Calculated properties

Calculations on Hf3TiSSe7 [P3m1] with HSEsol yield a calculated band gap of 0.6 eV.
Calculations on Ga (010)/ReB2 (10−10) with r2SCAN+rVV10 yield a work of separation of 2.99 J/m², a contact angle of 0 degrees and a spacing of 1.89 Å.
Calculations on Sn5Te4S [R3m] with r2SCAN+rVV10 yield an energy above hull of 29 meV/atom, a cohesive energy of 3.34 eV/atom, a density of 6.27 g/cm³ and a formation energy with spin-orbit coupling of -0.289 eV/atom.
With DFT-r2SCAN, we obtain for Ta5RhIr4 [P4/mmm] a wavelength (dip in reflectance) of 730 nm and a reflectance (dip in reflectance) of 38 %.
With PET-OMat-S (machine-learned potential), we obtain for a (110) slab of Heusler AlAu2Sc (4.6 Å film) a surface energy of 1.0 J/m2.
With DFT-PBEsol, we obtain for K4NiO4 [C2/m] a net moment of 0.2 μB/atom.
Calculations on C26H30N12O8 [P-1] with r2SCAN+rVV10 yield an electrons per atom (filled shells, C 2p) of 2.5, a band centre from the valence band top (filled shells, C 2p) of -5.24 eV, an electrons per atom (filled shells, H 1s) of 0.6, a band centre from the valence band top (filled shells, H 1s) of -5.99 eV, an electrons per atom (filled shells, O 2p) of 4.7 and a band centre from the valence band top (filled shells, O 2p) of -3.20 eV.
With DFT-r2SCAN, we obtain for Ni6Ho3Si2 [Im-3m] a states at the Fermi level per eV per atom of its element (Ho 5d) of 0.18, a states at the Fermi level per eV per atom of its element (Ni 3d) of 0.25 and a states at the Fermi level per eV per atom of its element (Si 3p) of 0.25.
With r2SCAN with HSE06 band edges, we obtain for an Al dopant on a C site (AlC) in 8H-SiC [P6_3mc] (site 2b at 1/3 2/3 0.22) (remark: further charges may be stable) a unpaired electrons (charge +2) of 1, a unpaired electrons (charge +1) of 0.00, a unpaired electrons (charge 0) of 1 and a unpaired electrons (charge -1) of 0.00.
Calculations on C4H10Cl2GaN [P21/c] with DFT-HSE06 yield a calculated band gap of 6.2 eV.
Calculations on a-Sn12Ge29Si9Te50 with r2SCAN+rVV10 (remark: a learned potential made the glass) yield an electronic dielectric constant of 16.8 and a static dielectric constant of 33.5.
With DFT-r2SCAN, we obtain for Sr2FeTiO6 [Fm-3m] a Neel temperature of 373 K, a mean field temperature of 502 K, a Curie Weiss temperature of 320 K, a magnon bandwidth of 126 meV and a fastest magnon speed of 19 km/s.
Calculations on the rhombohedral AlF3 (10-14)/cation-ordered rock-salt Li3NbO4 (110) interface with r2SCAN+rVV10 yield a work of separation of 1.28 J/m², a shortest distance across of 1.74 Å and an interface dipole of 3.28 eV.
Calculations on OsSi2 [C2/m] with DFT-r2SCAN yield an absorption of a small sphere in water (400 to 700 nm) of 2.4 μm²/μm³ and an absorption of a small sphere in water (700 to 1350 nm) of 0.84 μm²/μm³.
Calculations on Al5ZnRh4 [P4/mmm] with DFT-r2SCAN yield a bulk modulus of 177 GPa.
Calculations on Li3TlF6 [P21/c] with DD-RSH-CAM with spin-orbit coupling yield a calculated excess of the least direct gap over the band gap by DD-RSH-CAM of 0.00 eV.